HfSnS3Te in No. 8 | r2SCAN+D3(BJ) | lattice constant a 25.43 Å | lattice constant b 3.753 Å | lattice constant c 6.456 Å
Hf2PtGe in No. 11 | r2SCAN | density of states within about 0.2 eV of the Fermi level 0.548 states/eV per atom
Cu2AlF6 in No. 58 | r2SCAN | magnetisation 0.11 T
Mn3Ge5 in P-4n2 | r2SCAN | shear modulus 64 GPa
Cu(BF4)2 in No. 12 | r2SCAN+rVV10 shifted to the HSE06 gap | refractive index at long wavelengths 1.39 | electronic permittivity 1.92 | refractive index at 589 nm 1.39 | birefringence at long wavelengths 0.063 | birefringence at 589 nm 0.068 | Abbe number 92
glassy 86.9In2O3–13.1ZnO (mol%) | r2SCAN+rVV10 (remark: a learned potential made the glass; this method failed its lab check; its conductivities tend to be low) | Allen-Feldman thermal conductivity (100 K) 0.456 W/(m K) | Allen-Feldman thermal conductivity (150 K) 0.598 W/(m K) | Allen-Feldman thermal conductivity (200 K) 0.695 W/(m K) | Allen-Feldman thermal conductivity (250 K) 0.761 W/(m K) | Allen-Feldman thermal conductivity (400 K) 0.857 W/(m K) | Allen-Feldman thermal conductivity (500 K) 0.885 W/(m K)
Ba2Zr3S8 in No. 12 | HSE06 | computed band gap 2.38 eV
PbTe3 in No. 11 | evGW0 from r2SCAN | least direct gap by evGW0 0.73 eV